UPd₂Ga in Pnma; r²SCAN; DOS at EF: 0.56 per eV per atom
CuAgGeS2Te in Cm; PBEsol; lowest optical-branch frequency at the BZ center (negative for an imaginary mode): 41.75 cm⁻¹